Calculated properties

Task: estimate the MACE-MPA-0 (machine-learned potential) result for wurtzite-derived N$_4$WZn$_3$.
Answer: unit cell volume 200.5 Å³, number of formula units Z 2 and volume per atom 12.53 Å³

Q: What does MACE-MPA-0 (machine-learned potential) give for CdHgTe2 [P4/mmm]?
A: The cell volume V is 117.6 Å³, the number of formula units Z is 1 and the volume per atom is 29.39 Å³.

Q: What does r2SCAN meta-GGA give for Na2HgPb [Cmcm]?
A: The unit cell volume (Z = 4) is 460.5 Å³.

Task: estimate the r2SCAN meta-GGA result for GeSi$_3$ [P-4m2].
Answer: volume of the unit cell 82.96 Å³ and number of formula units Z 1

Task: estimate the GGA-PBEsol result for I$_6$LiTl$_2$Y [Fm-3m].
Answer: volume of the conventional unit cell 1542 Å³ and number of formula units Z 4

Q: What does revPBE give for Co (cobalt) [Fm-3m]?
A: The volume of the unit cell (4 atoms) is 44.78 Å³.

Task: estimate the MACE-MPA-0 (machine-learned potential) result for Co3NiSi4 [P21].
Answer: volume of the conventional unit cell 173.2 Å³, number of formula units Z 2 and volume per atom 10.83 Å³

Task: estimate the GGA-PBEsol result for F$_2$LaLuO$_2$ [P2/c].
Answer: unit-cell volume (12 atoms) 177.0 Å³

Task: estimate the GGA-PBEsol result for Se$_4$VW [Cmmm].
Answer: volume of the unit cell (12 atoms) 243.7 Å³

Q: What does r2SCAN+U give for CoV2O6 [Amm2]?
A: The conventional cell volume (18 atoms) is 266.9 Å³ and the volume per atom is 14.83 Å³.

Q: What does r2SCAN meta-GGA give for Hg$_3$Rh$_2$Sc$_3$ [P-62m]?
A: The unit cell volume is 153.8 Å³ and the number of formula units Z is 1.

Task: estimate the PET-MAD-S 1.6 (machine-learned potential) result for As$_2$CaMg$_4$P$_2$Sr [Cm].
Answer: unit cell volume 466.0 Å³ and number of formula units Z 2